First-principles data

* Zr-Ag-Zn compound ZrAgZn2 [Cmcm]: r2SCAN meta-GGA energy above the convex hull 113 meV/atom, cohesive energy Ec 3.04 eV per atom, D(EF) 0.61 per eV per atom, unrenormalised electronic heat capacity coefficient 5.72 mJ/(mol K²), theoretical density 8.05 g/cm³
* La5GeSi2 [I4/mcm]: r2SCAN meta-GGA energy above the convex hull 3 meV/atom, cohesive energy Ec 4.84 eV per atom, D(EF) 0.64 per eV per atom, unrenormalised electronic heat capacity coefficient 12.08 mJ/(mol K²), theoretical density 5.99 g/cm³
* yttrium nickel telluride (Y6NiTe5) [C2/m]: r2SCAN+rVV10 energy above the convex hull 0.0 meV/atom, cohesive energy Ec 5.05 eV per atom, D(EF) 0.27 per eV per atom, unrenormalised electronic heat capacity coefficient 7.7 mJ/(mol K²), theoretical density 5.96 g/cm³, formation energy with SOC -1.415 eV per atom
* yttrium indium nitride (Y7In3N2) [Cmmm]: r2SCAN meta-GGA energy above the convex hull 39 meV/atom, cohesive energy Ec 4.85 eV per atom, D(EF) 0.39 per eV per atom, unrenormalised electronic heat capacity coefficient 11.2 mJ/(mol K²), theoretical density 5.93 g/cm³
* Fe-W-Ga compound Fe2WGa [Fm-3m]: r2SCAN meta-GGA energy above the convex hull 121 meV/atom, cohesive energy Ec 5.01 eV per atom, D(EF) 0.40 per eV per atom, unrenormalised electronic heat capacity coefficient 3.76 mJ/(mol K²), theoretical density 11.79 g/cm³, formation energy with SOC 0.038 eV per atom
* hafnium gallium carbide (Hf2GaC) [P63/mmc]: r2SCAN meta-GGA energy above the convex hull 20 meV/atom, cohesive energy Ec 6.64 eV per atom, D(EF) 0.25 per eV per atom, unrenormalised electronic heat capacity coefficient 2.36 mJ/(mol K²), theoretical density 11.24 g/cm³, formation energy with SOC -0.848 eV per atom
* Zr-Ti-Ni-Al compound Zr2Ti5Ni2Al [P4/mbm]: r2SCAN meta-GGA energy above the convex hull 72 meV/atom, cohesive energy Ec 5.00 eV per atom, D(EF) 0.88 per eV per atom, unrenormalised electronic heat capacity coefficient 20.8 mJ/(mol K²), theoretical density 5.49 g/cm³
* Sc-Zn compound ScZn2 [Imma]: r2SCAN meta-GGA energy above the convex hull 0.0 meV/atom, cohesive energy Ec 2.73 eV per atom, D(EF) 0.49 per eV per atom, unrenormalised electronic heat capacity coefficient 3.48 mJ/(mol K²), theoretical density 5.68 g/cm³
* Ti-Co-Pd compound Ti6Co2Pd [Immm]: r2SCAN meta-GGA energy above the convex hull 106 meV/atom, cohesive energy Ec 4.86 eV per atom, D(EF) 0.91 per eV per atom, unrenormalised electronic heat capacity coefficient 19.35 mJ/(mol K²), theoretical density 6.11 g/cm³
* Ca-Ag-Zn compound Ca2Ag3Zn2 [C2/m]: r2SCAN meta-GGA energy above the convex hull 27 meV/atom, cohesive energy Ec 2.50 eV per atom, D(EF) 0.40 per eV per atom, unrenormalised electronic heat capacity coefficient 6.65 mJ/(mol K²), theoretical density 6.04 g/cm³
* WCrAl2 [P4mm]: r2SCAN meta-GGA energy above the convex hull 132 meV/atom, cohesive energy Ec 4.72 eV per atom, D(EF) 0.40 per eV per atom, unrenormalised electronic heat capacity coefficient 3.76 mJ/(mol K²), theoretical density 8.52 g/cm³, formation energy with SOC -0.046 eV per atom
* Ca-Au-Al compound Ca2Au2Al [C2/c]: r2SCAN meta-GGA energy above the convex hull 53 meV/atom, cohesive energy Ec 3.66 eV per atom, D(EF) 0.54 per eV per atom, unrenormalised electronic heat capacity coefficient 6.30 mJ/(mol K²), theoretical density 7.14 g/cm³, formation energy with SOC -0.758 eV per atom